DFT results

We ran MACE-MPA-0 (machine-learned potential) on tetragonal CuNiYSi2 in I-4m2 and found that its volume of the unit cell is 155.7 Å³, its number of atoms in the cell is 10 and its volume per atom is 15.57 Å³.

We ran PET-OMAD-S (machine-learned potential) on orthorhombic LiSi2N3 in Cmc21 and found that its volume of the unit cell is 233.9 Å³ and its number of atoms in the cell is 24.

We ran r²SCAN+rVV10 on triclinic VCsS2 in P-1 and found that its volume of the unit cell is 238.7 Å³ and its number of formula units Z is 2.

We ran PBEsol on orthorhombic PbSiGe2 in Pmm2 and found that its volume of the unit cell is 104.1 Å³, its number of formula units Z is 1 and its volume per atom is 26.02 Å³.

When ZrTiVN4 in Cmc21 is calculated with PBEsol, the volume of the unit cell (28 atoms) is 275.4 Å³.

When hexagonal Mg2Ti in P6/mmm is calculated with rSCAN, the volume of the unit cell (Z = 1) is 59.92 Å³ and the volume per atom is 19.97 Å³.

When B3N2As in Imm2 is calculated with PET-MAD-S 1.6 (machine-learned potential), the volume of the unit cell (12 atoms) is 97.68 Å³.

We ran r2SCAN on rhombohedral YCaSe2 in R-3m and found that its volume of the unit cell (hexagonal axes) is 297.4 Å³ and its number of formula units Z is 3.

When tetragonal InNb3 in P4/mmm is calculated with rev-vdW-DF2, the volume of the unit cell (4 atoms) is 75.27 Å³ and the volume per atom is 18.82 Å³.

We ran r²SCAN+D4 on trigonal zirconium(II) chloride in P-3m1 and found that its volume of the unit cell is 64.89 Å³, its number of atoms in the cell is 3 and its volume per atom is 21.63 Å³.

When PbO in Cmcm is calculated with r2SCAN, the volume of the unit cell (8 atoms) is 197.8 Å³.

When monoclinic Mo5SrO8 in P21/c is calculated with r2SCAN, the volume of the unit cell (56 atoms) is 653.0 Å³.

When Y3Zn8 in Immm is calculated with r2SCAN, the volume of the unit cell is 415.6 Å³ and the number of atoms in the cell is 22.

When Mo4GaPbC2 in P-6m2 is calculated with PET-MAD-S 1.6 (machine-learned potential), the volume of the unit cell is 114.3 Å³ and the number of formula units Z is 1.

When orthorhombic AlW2Ta in Immm is calculated with PET-OMAD-S (machine-learned potential), the volume of the unit cell is 127.0 Å³ and the number of atoms in the cell is 8.

When triclinic Li2NaCs2Br5 in P1 is calculated with PBEsol, the volume of the unit cell is 325.5 Å³ and the number of formula units Z is 1.